Simulation summary

[DFT (r2SCAN)] Mg4 Ru4 Y5 (No. 87): cell volume (26 atoms) = 554.1 Å³
[DFT (PBEsol)] Fe2 P2 U1 (No. 129): volume of the conventional unit cell = 131.5 Å³, number of formula units Z = 2, volume per atom = 13.15 Å³
[DFT (PBEsol)] Cu2 Pb1 S4 Zn1 (No. 82): unit cell volume = 323.8 Å³, number of atoms in the cell = 16, volume per atom = 20.24 Å³
[DFT (PBEsol)] Ge1 Pt4 Te5 (No. 166): conventional cell volume (hexagonal axes, 30 atoms) = 645.9 Å³, volume per atom = 21.53 Å³
[hybrid DFT (HSE06)] GaN (P3m1): unit cell volume = 93.60 Å³, number of atoms in the cell = 8
[DFT (PBE)] As2 Ca1 Pd2 (No. 139): unit cell volume = 194.8 Å³, number of atoms in the cell = 10, volume per atom = 19.48 Å³
[r2SCAN+U] Cr1 Lu1 O6 Sr3 (No. 167): unit cell volume (hexagonal axes, 66 atoms) = 918.7 Å³, volume per atom = 13.92 Å³
[MS2] α-CsCl (Pm-3m): unit cell volume (Z = 1) = 70.82 Å³
[DFT (r2SCAN)] Cd2SnP2Se (I-4m2): unit cell volume = 318.6 Å³, number of formula units Z = 2, volume per atom = 26.55 Å³
[MACE-MPA-0 (machine-learned potential)] Ba1 Nb2 O6 Sr1 (No. 225): unit cell volume = 557.4 Å³, number of atoms in the cell = 40
[MACE-MPA-0 (machine-learned potential)] B2 Fe5 Si1 (No. 140): volume of the unit cell (32 atoms) = 306.6 Å³, volume per atom = 9.580 Å³
[DFT (PBE)] AlB2-type plutonium diboride (No. 191): unit cell volume (Z = 1) = 34.08 Å³
[DFT (r2SCAN)] Mg3 N6 Ti2 Zr1 (No. 12): volume of the unit cell = 248.4 Å³, number of atoms in the cell = 24
[DFT (PBEsol)] Ag1 As1 O2 (No. 11): unit cell volume (8 atoms) = 109.8 Å³, volume per atom = 13.73 Å³
[r2SCAN+rVV10] Mg2SnGeP4 (Pc): cell volume V (16 atoms) = 374.1 Å³
[GFN1-xTB (tight binding)] 1T-NbS2 (P-3m1): cell volume V = 45.90 Å³, number of formula units Z = 1
[DFT (r2SCAN)] In1 La1 Pd2 (No. 225): cell volume (Z = 4) = 341.1 Å³
[DFT (PBEsol)] Pb2SnSTe2 (P3m1): unit cell volume = 179.1 Å³, number of formula units Z = 1
[SevenNet-l3i5 (machine-learned potential)] SnSiO4 (C2221): volume of the conventional unit cell = 420.1 Å³, number of atoms in the cell = 24
[DFT (PBEsol)] Ge1 O8 Si1 Sn2 (No. 12): cell volume V = 254.0 Å³, number of formula units Z = 2, volume per atom = 10.59 Å³
[DFT-LDA] Ag1 In1 Zn1 (No. 216): unit cell volume (12 atoms) = 236.0 Å³
[DFT (r2SCAN)] epsilon-VO(PO4) (Cc): unit cell volume (28 atoms) = 327.3 Å³, volume per atom = 11.69 Å³
[DFT (r2SCAN)] C15 LaMg2 (No. 227): cell volume (Z = 8) = 679.4 Å³
[r2SCAN+U] Fe1 Ni1 O2 (No. 141): unit-cell volume (Z = 8) = 311.4 Å³
[hybrid DFT (HSE06)] hexagonal Sc3In (No. 194): cell volume V = 187.6 Å³, number of atoms in the cell = 8
[DFT-LDA] gamma''-NbNi3 (I4/mmm): unit cell volume (Z = 2) = 92.07 Å³
[MACE-MPA-0 (machine-learned potential)] HfCl2 (Fm-3m): volume of the unit cell (Z = 4) = 241.7 Å³
[r2SCAN+D3] Cl5 Hg7 In1 S6 (No. 2): volume of the conventional unit cell (38 atoms) = 961.4 Å³
[DFT (PBEsol)] Hf3 N4 O2 Zr1 (No. 38): unit cell volume = 342.9 Å³, number of formula units Z = 2
[PET-OMat-S+D3(BJ) (machine-learned potential)] Al1 As2 Ga1 In2 Sb2 (No. 1): volume of the unit cell (8 atoms) = 227.9 Å³
[SevenNet-l3i5 (machine-learned potential)] ordered Na0.5Li0.5O (No. 156): unit-cell volume (8 atoms) = 87.83 Å³
[hybrid DFT (HSE06)] As4 Ge1 Mg2 Si1 (No. 121): unit cell volume = 383.7 Å³, number of formula units Z = 2